Calculated properties

1. TiMnFeGe [F-43m]: r2SCAN meta-GGA R at λ = 450 nm 49 %, R at λ = 550 nm 54 %, R at λ = 633 nm 56 %, R at λ = 650 nm 56 %
2. Ag2AuZnGa [P21/m]: r2SCAN meta-GGA R at λ = 450 nm 70 %, R at λ = 550 nm 69 %, R at λ = 633 nm 69 %, R at λ = 650 nm 70 %
3. hexagonal Ti5Sb [P-62m]: r2SCAN meta-GGA R at λ = 450 nm 56 %, R at λ = 550 nm 57 %, R at λ = 633 nm 58 %, R at λ = 650 nm 58 %
4. Y2IrPt3Ge4 [P-4m2]: r2SCAN meta-GGA R at λ = 450 nm 41 %, R at λ = 550 nm 47 %, R at λ = 633 nm 56 %, R at λ = 650 nm 57 %